Calculated properties

[DFT-HSE06] zinc-blende indium(III) phosphide, complex formed by a Si-for-In substitution and a P-on-In antisite (remark: shallow levels aren't counted): highest stable charge state = 3 e, minimum stable charge = 1 e
[DFT-HSE06] YRuGeH [P4/nmm]: calculated E_gap = 0.0 eV
[DFT-r2SCAN] Ag₂AuTlTiO₄ [P-42m]: volume per atom = 20 Å^3/atom
[DFT-r2SCAN] Ni2MnAl [Fm-3m], neutral Mn vacancy, Mn-rich (remark: ends as Ni on Mn's site beside a vacancy of Ni): formation energy E_f = 1.7 eV
[r²SCAN+U] FeTi4(PO4)6 [P-1] (remark: without LO-TO splitting): highest phonon wavenumber at q = 0 (without LO–TO splitting) = 1264 cm-1
[PET-OMat-S (machine-learned potential)] RhPt₂Pd [P4/mmm]: lowest q = 0 optical phonon frequency ν_opt (minus sign if imaginary) = 79.00 cm-1
[r²SCAN+rVV10] BaAg2AsS4 [I222]: main component V_zz of the EFG tensor at Ag = -13.4 ×10²¹ V/m², EFG asymmetry (Ag) = 0.60, main component V_zz of the EFG tensor at Ba = -3.49 ×10²¹ V/m², EFG asymmetry (Ba) = 0.55, Ba quadrupolar coupling magnitude = 19.9 MHz, highest Ba NQR frequency = 10.4 MHz
[r²SCAN+rVV10] CaTe₂ [I4/mcm]: calculated direct band gap = 1.49 eV, calculated electronic band gap E_g with SOC included = 0.26 eV
[DFT-r2SCAN] CuNbSe2 [P63mc]: volume per atom = 19 Å^3/atom
[r²SCAN+rVV10 with HSE06 band edges] orthorhombic PbO(100) on hexagonal WS₂(0001): ΔE_v (PbO relative to WS₂) = -0.220 eV, ΔE_c (PbO relative to WS₂) = 1.18 eV
[r²SCAN+rVV10 with HSE06 band edges] AuPS₄ [P-1], Br-for-S substitution, crystallographic site 2i, (x, y, z) = (0.33, 0.97, 0.83): emission FWHM at room temperature for electron capture in charge state +1 = 0.37 eV
[r²SCAN+rVV10] Cs₂PdI₆ [I4/mmm] (remark: has imaginary modes): lowest phonon frequency ω_min (imaginary shown as negative) = -16 cm-1, highest phonon frequency ω_max = 210 cm-1, highest Γ-point LO phonon wavenumber = 210 cm-1
[r²SCAN with HSE06 band edges] In on AlSb(001) (remark: this method failed a lab check: a barrier's change between two contacts on one III–V crystal; this method failed a lab check: a barrier's change between two nitrides or other such compounds on Si or Ge): n-type Schottky barrier height = 1.14 eV, p-type Schottky barrier height = 0.432 eV
[DFT-PBEsol] InGaAlVAs₄ [Pm], +2.4% [100] uniaxial strain: volume per atom = 24 Å^3/atom
[DFT-r2SCAN] CaMg₃Ta₂N₆ [C2/m]: mean Ca Bader volume = 10.4 Å^3, mean Mg Bader volume = 5.0 Å^3, mean Ta Bader volume = 9.9 Å^3, mean N Bader volume = 15.0 Å^3
[DFT-r2SCAN] SrPbGeO₄ [P2₁2₁2₁], at a temperature of 300 K: frequency ω at which the normalized cumulative κ_L reaches 50% = 32 cm-1, frequency ω at which the normalized cumulative κ_L reaches 90% = 130 cm-1